Simulation summary

r²SCAN predicts that Rb2Lu3SbS4 [R-3m] has an energy required to release solid S of 4.16 eV atom⁻¹ and a first-step mass loss due to S release of 4.5 %.